DFT results

When a Pd3Sn(100)/YCuS2(100) junction is calculated with r²SCAN+rVV10 (remark: this method failed a lab check: work of separation), the work of interfacial separation is 1.68 J/m^2.
When Nb on Zr's site in reidite (ZrSiO4) (I41/a) is calculated with r²SCAN with HSE06 band edges, the zero-phonon transition energy for hole capture by the q = 0 defect is 3.35 eV, the relaxation energy for hole capture in charge state 0 is 0.82 eV, the average phonon energy for hole capture in charge state 0 is 82 meV, the lower limit of the Huang-Rhys parameter for hole capture at q = 0 is 10.0, the classical barrier ΔE_b for non-radiative hole capture in the 0 charge state is 1.96 eV and the PL peak position for radiative hole capture by the 0 charge state is 2.53 eV.
When MgHfPd2 (Cmmm, #65) is calculated with DFT (PBEsol), the electronic density of states near the Fermi level (within about 0.4 eV) is 0.601 states/eV per atom.
We ran r2SCAN meta-GGA on Rb2HfO3 (Cmcm) and found that its energy above the ground-state hull is 0.0 meV per atom, its cohesive energy is 5.43 eV/atom, its crystallographic density D_x is 5.69 g/cm3 and its formation energy per atom including spin-orbit coupling is -2.697 eV/atom.
We ran r²SCAN+rVV10 with HSE06 band edges on arsenic-site phosphorus in SrAs (P-62m, #189) (site 2e at 0 0 0.3, in the growth that favours it most) and found that its defect formation energy ΔH_D,q (q = 0, E_F = E_V) is 0.07 eV and its defect formation energy ΔH_D,q (q = -1, E_F = E_V) is 1.12 eV.
We ran r²SCAN+rVV10 on P4N3Cl11 (R3, #146) and found that its cell volume per atom is 25.5 Å^3/atom.
We ran r2SCAN meta-GGA on Na2BaSi4 (Ima2, #46) and found that its crystallographic density D_x is 2.68 g/cm3, its energy relative to competing phases is -5 meV per atom and its cohesive energy is 3.51 eV/atom.
When Bi2MgAlO6 (P2_1/c, #14) is calculated with r2SCAN meta-GGA, the mean atoms-in-molecules (AIM) charge on Bi is 2.04 e, the mean atoms-in-molecules (AIM) charge on Mg is 1.76 e, the mean atoms-in-molecules (AIM) charge on Al is 2.59 e and the mean atoms-in-molecules (AIM) charge on O is -1.40 e.
When Y2Pd3CuGa4 (P-4m2, #115) is calculated with r2SCAN meta-GGA (remark: metallic, and in good metals electrons carry most of the heat), the B/G ratio is 8.20, the longitudinal speed of sound is 4.08 km s⁻¹, the transverse acoustic velocity is 1.32 km s⁻¹, the Debye-averaged speed of sound is 1.50 km s⁻¹, the characteristic Debye temperature Θ is 171 K and the lower limit of lattice thermal conductivity is 0.54 W m-1 K-1.
We ran r²SCAN+rVV10 with HSE06 band edges on 1L-PtTeSe/1L-tungsten diselenide and found that its CBO (PtTeSe − WSe2) is -0.918 eV.
When Al5Ge (Cmmm, #65) is calculated with r2SCAN meta-GGA, the ε_1 at 633 nm is -61 and the ε_2 at 633 nm is 34.
We ran HSE06 hybrid DFT on the (11-20) surface of SrPuO4 (R-3m) (5.8 Å film) (remark: doubtful) and found that its calculated energy band gap is 0.82 eV.
We ran r2SCAN meta-GGA on Fr2ZnGe (Cmcm, #63) and found that its V_zz at the Ge nucleus is -1.74 ×10²¹ V/m², its EFG asymmetry (Ge) is 0.30, its size of the Ge NMR quadrupolar coupling C_Q is 8.23 MHz and its highest NQR transition frequency for Ge is 1.36 MHz.
We ran DFT (PBEsol) on neutral magnesium on the cobalt site (next to 6 Co, 3 Mg and 5 Ti) in MgTi3Co4 (R-3m, #166) (32-atom cell) and found that its mean outward displacement of first-shell atoms from the defect site is 0.053 angstrom and its largest host-atom relaxation distance is 0.125 angstrom.
We ran r2SCAN meta-GGA on Ba2In3Sn4 (Cmce, #64) and found that its formation energy from the elements is -0.46 eV/atom.
We ran r2SCAN meta-GGA on Be2Sb2O7 (P-1, #2) and found that its crystallographic density D_x is 5.53 g/cm3, its energy relative to competing phases is 81 meV per atom and its cohesive energy is 4.86 eV/atom.
When Cd2Ge2PAs3 (C2, #5) is calculated with DFT (PBEsol), the lowest zone-center optical phonon frequency (negative if imaginary) is 45.12 cm⁻¹.
When Cr5Ir (P4/mmm) (-1.5% biaxial strain in the (001) plane) is calculated with DFT (PBEsol), the length of lattice vector a is 2.774 angstrom, the c-axis length is 8.976 angstrom, the crystallographic density D_x is 10.87 g/cm3, the mean nearest-neighbour (NN) spacing is 2.430 angstrom, the minimum first-shell coordination distance d_min of Cr is 2.390 angstrom and the longest Cr–X distance (X = first-shell neighbor) is 2.774 angstrom.
We ran r2SCAN meta-GGA on the (10-11) surface of HoCo3Cu2 (P6/mmm) (ending in half a plane of Cu over half a plane of Co and Cu) and found that its E_vac − E_F is 4.19 eV.
We ran r2SCAN meta-GGA on Ni3VSe4 (P-43m, #215) and found that its B/G ratio is 1.94, its longitudinal speed of sound is 3.61 km s⁻¹, its transverse acoustic velocity is 2.00 km s⁻¹, its Debye-averaged speed of sound is 2.22 km s⁻¹, its characteristic Debye temperature Θ is 244 K and its lower limit of lattice thermal conductivity is 0.57 W m-1 K-1.
When a hydrogen vacancy defect in C11H10O3 (P2_1, #4) (site 2a at 0.08 0.06 0.48) is calculated with r²SCAN+rVV10 with HSE06 band edges (remark: further charges may be stable), the no. of unpaired electrons for defect charge 0 is 1.
We ran r²SCAN with HSE06 band edges on a bismuth vacancy defect in Bi3In4S10 (P-1, #2) (site 2i at 0.08 0.25 0.12, in the growth that favours it most) (remark: further charges may be stable) and found that its defect formation energy ΔH_D,q (q = +3, E_F = E_V) is -0.33 eV, its defect formation energy ΔH_D,q (q = +2, E_F = E_V) is 0.53 eV, its defect formation energy ΔH_D,q (q = +1, E_F = E_V) is 0.42 eV, its defect formation energy ΔH_D,q (q = 0, E_F = E_V) is 1.28 eV and its defect formation energy ΔH_D,q (q = -1, E_F = E_V) is 1.60 eV.
We ran HSE06 hybrid DFT on interstitial fluorine paired with calcium-site sodium in CaF2 (Fm-3m, #225) and found that its binding energy of the complex (Na_{Ca} (q = 0) + F_{i} (q = 0) → (Na_{Ca}–F_{i}) (q = 0), energy released on pairing) is 0.49 eV, its binding energy of the complex (Na_{Ca} (q = -1) + F_{i} (q = 0) → (Na_{Ca}–F_{i}) (q = -1), energy released on pairing) is 0.22 eV and its binding energy of the complex (Na_{Ca} (q = -1) + F_{i} (q = -1) → (Na_{Ca}–F_{i}) (q = -2), energy released on pairing) is -0.38 eV.
We ran r²SCAN+rVV10 on AsTeSe4 (C2/m, #12) and found that its elastic shear modulus is 14.3 GPa, its Young's modulus is 38.0 GPa, its Poisson's ratio is 0.33, its crystallographic density D_x is 5.73 g/cm3, its bulk modulus (K) is 32.2 GPa and its A_U is 2.8.